First-principles data

| Compound | Symmetry | System | Theory | Formation energy E$_{f}$ of the defect with charge +1 for a Fermi level at the top of the valence band [eV] | Formation energy E$_{f}$ of the defect with charge 0 for a Fermi level at the top of the valence band [eV] | Formation energy E$_{f}$ of the defect with charge -2 for a Fermi level at the top of the valence band [eV] | Formation energy E$_{f}$ of the defect with charge -3 for a Fermi level at the top of the valence band [eV] |
|---|---|---|---|---|---|---|---|
| strontium yttrium tantalate | #14 | missing yttrium atom (V$_\text{Y}$), in the growth limit that most favours this defect | r2SCAN with HSE06 band edges | 3.32 | 4.86 | 7.66 | 9.16 |